At the LDA level, HgAu2N (P4/mmm, No. 123) (remark: doubtful: it relaxed to a cell whose proportions differ from the given one's by over 8%) shows a unit cell volume (Z = 1) of 83.33 Å³.
At the r2SCAN level, YbCuGe (P63/mmc, No. 194) shows a unit cell volume (Z = 2) of 110.6 Å³ and a volume per atom of 18.43 Å³.